According to r²SCAN, CdHg3La2 (P6/mmm) has a K_0 of 55 GPa.